DFT results

[r2SCAN meta-GGA] SrAg2SeTe (P3m1): lowest zone-center optical phonon frequency (negative if imaginary) = 39.34 1/cm